{"formula": "trigonal RhBiS2", "sg": "P3m1", "xc": "r2SCAN+rVV10", "absorption cross section per particle volume (C_abs/V) for a small sphere immersed in water, 400 to 700 nm [μm²/μm³]": 14, "absorption cross section per particle volume (C_abs/V) for a small sphere immersed in water, 700 to 1350 nm [μm²/μm³]": 5.0}
{"formula": "AuSn(10-10) on ZnGeAs2(101)", "xc": "r2SCAN+rVV10", "shortest interatomic distance across the interface [Å]": 2.51, "interface dipole potential [eV]": -0.21}
{"formula": "Co2TaAl", "sg": "Fm-3m", "case": "(111) surface, ending in half a plane of Al over Co", "xc": "r2SCAN", "half the trace of the surface stress tensor (tensile positive) [N/m]": 1.8}
{"formula": "Y5Ge3(0001) on CaMg2Bi2(0001)", "xc": "r2SCAN+rVV10", "shortest interatomic distance across the interface [Å]": 2.81, "interface dipole potential [eV]": -0.231}